DFT results

Within N12, As2 Ga1 In4 P3 (space group R3m) is found to have a volume of 25.1 Å³ per atom.
Br5 Ca1 Ge1 Rb1 (space group C2/c) was studied in r2SCAN+rVV10, where its volume equals 35.3 Å³ per atom.
Within TPSS, Ca2AgAu (space group Fm-3m) is found to have a volume of 24.4 Å³ per atom.
Within r2SCANh, Be1 La3 S7 Ti1 (space group P63) is found to have a volume of 22.4 Å³ per atom.
In1 Ni2 Pd1 Sb1 (space group P3m1) (under 2.5 GPa pressure) was studied in HSE06, where its volume equals 16.0 Å³ per atom.
Within r2SCAN+rVV10, Br8 Li2 Pa1 Pb1 (space group P-1) is found to have a volume of 31.9 Å³ per atom.
Within LDA, Ga4 La1 (space group I4/mmm) is found to have a volume of 19.5 Å³ per atom.
Within r²SCAN, Ag6 F12 Ge1 (space group R-3) is found to have a volume of 14.7 Å³ per atom.